First-principles data

DFT (PBE) gives MgPd<sub>2</sub>PtN<sub>3</sub>F<sub>3</sub> in Pm a unit-cell volume (Z = 1) of 136.1 Å³.

MACE-MPA-0 (machine-learned potential) predicts that PbCd2ZnSe4 in Cm has a unit-cell volume (16 atoms) of 485.8 Å³.

r2SCAN+D3(BJ) predicts that SrLuAgSe<sub>3</sub> in Cmcm has a unit-cell volume of 588.6 Å³ and a number of atoms in the cell of 24.

r2SCAN meta-GGA gives zirconium nickel stannide half-Heusler a unit-cell volume (Z = 4) of 228.6 Å³ and a volume per atom of 19.05 Å³.

HSE06+D3 predicts that NaSnP in R3m has a unit-cell volume (hexagonal axes) of 215.9 Å³ and a number of atoms in the cell of 9.

revPBE gives LaPtNiSi<sub>2</sub> in I4mm a unit-cell volume of 179.0 Å³ and a number of formula units Z of 2.

PET-MAD-S 1.6 (machine-learned potential) gives Hf<sub>2</sub>RuPdP<sub>2</sub> in I-42d a unit-cell volume (24 atoms) of 427.5 Å³.

r2SCAN meta-GGA predicts that Sr<sub>2</sub>Ca<sub>6</sub>Y<sub>4</sub>Hf<sub>17</sub>Al<sub>5</sub>Te<sub>12</sub> in I4/mmm has a unit-cell volume of 2386 Å³ and a number of formula units Z of 2.